formula  symmetry  method  formation energy [eV/atom]
Ba3FeMoO9Tc  P4mm  r2SCAN  -2.5
AgCu4Pt4Ti  Pmmm  PBEsol  -0.3